- Lu₂MgGe₂ (lutetium magnesium germanide) in P4/mbm, No. 127: DFT-r2SCAN mean Bader charge (Lu) 1.44 e, mean Bader charge (Mg) 1.16 e, mean Bader charge (Ge) -2.02 e
- La-Rh-Ir compound La₂Rh₂Ir₅ in R3̄m, No. 166: DFT-r2SCAN mean Bader charge (La) 1.59 e, mean Bader charge (Rh) -0.19 e, mean Bader charge (Ir) -0.56 e